Computed values

## CdZnAl4O8 (space group F-43m)
PBEsol+U results
unit cell volume: 558.5 Å³
number of atoms in the cell: 56
volume per atom: 9.973 Å³

## alpha-mercury(II) sulfide
PBEsol results
conventional cell volume: 137.6 Å³
number of formula units Z: 3
volume per atom: 22.94 Å³

## Ag2MnSiS3Se (space group #8)
LDA results
unit cell volume: 328.6 Å³
number of formula units Z: 2
volume per atom: 20.54 Å³

## BiSb(PO4)2 (space group #6)
r2SCAN+rVV10 results
volume of the unit cell: 159.2 Å³
number of atoms in the cell: 12

## GaInSb2 (space group P3m1)
PBE results
unit cell volume: 133.0 Å³
number of formula units Z: 1
volume per atom: 33.26 Å³

## CrB-type vanadium monoboride
LDA results
conventional cell volume: 69.44 Å³
number of atoms in the cell: 8
volume per atom: 8.681 Å³

## RbKO (space group #129)
revPBE+D3(BJ) results
unit cell volume (Z = 2): 148.5 Å³

## Ba2MnInF9 (space group #4)
PBE+U results
unit cell volume (26 atoms): 442.3 Å³

## CaRu2GeAs (space group #107)
PET-OMat-S (machine-learned potential) results
cell volume V (10 atoms): 184.4 Å³

## GeSi7 (space group #115)
LAK results
unit-cell volume: 166.3 Å³
number of formula units Z: 1

## Sr3CuAu (space group #12)
r²SCAN results
unit cell volume (20 atoms): 675.0 Å³

## SnHg3Mg4S6Te2 (space group #107)
PBEsol results
cell volume V: 728.9 Å³
number of formula units Z: 2

## HfNb2N (space group #129)
r²SCAN results
unit cell volume (Z = 2): 120.7 Å³

## MgHgPb2S2Se2 (space group #10)
HSE06 results
conventional cell volume: 196.2 Å³
number of atoms in the cell: 8

## Zr2Cr2WRe (space group #12)
r²SCAN results
cell volume (12 atoms): 197.8 Å³

## Pb8SeS3Te4 (space group I4/mmm)
PBEsol results
unit cell volume: 964.8 Å³
number of formula units Z: 2

## YMgIn (space group #189)
r²SCAN results
cell volume V: 228.7 Å³
number of atoms in the cell: 9

## TaPt4 (space group #87)
r2SCAN+rVV10 results
cell volume: 154.2 Å³
number of atoms in the cell: 10

## Ba2Pd6GeBi (space group C2/m)
r²SCAN results
unit cell volume: 471.0 Å³
number of atoms in the cell: 20

## MgCd2SSe2 (space group #36)
r²SCAN results
volume of the conventional unit cell (Z = 4): 640.6 Å³
volume per atom: 26.69 Å³

## LaRh3Ga2 (space group #191)
r2SCAN+SOC results
volume of the unit cell: 104.9 Å³
number of atoms in the cell: 6
volume per atom: 17.49 Å³

## CaTiSiO5 (space group C2/c)
optB86b-vdW results
cell volume (Z = 4): 369.3 Å³
volume per atom: 11.54 Å³

## Ga4P3Sb (space group #38)
r²SCAN results
conventional cell volume: 356.1 Å³
number of formula units Z: 2

## Ag5AuSn2 (space group #38)
PET-OMat-S (machine-learned potential) results
unit-cell volume (Z = 2): 311.4 Å³

## Ba2TaO3N (space group #71)
r²SCAN results
conventional cell volume (Z = 2): 227.1 Å³

## CSi3 (space group #44)
RPBE results
unit cell volume: 246.2 Å³
number of formula units Z: 4

## Ba2Sr3Pd (space group #63)
r²SCAN results
cell volume: 1163 Å³
number of atoms in the cell: 24

## Tm3Co8Sn4 (space group #186)
PBE results
unit cell volume: 501.9 Å³
number of atoms in the cell: 30

## SnGeN2 (space group #46)
PBE results
conventional cell volume: 230.0 Å³
number of formula units Z: 4
volume per atom: 14.38 Å³

## vacancy-ordered double perovskite Rb2PdBr6 (space group Fm-3m)
vdW-DF results
unit-cell volume: 1188 Å³
number of atoms in the cell: 36

## Y2Ag2Al (space group #71)
r²SCAN results
conventional cell volume (Z = 2): 227.7 Å³
volume per atom: 22.77 Å³

## InGaP2 (space group #156)
LDA results
cell volume (4 atoms): 89.06 Å³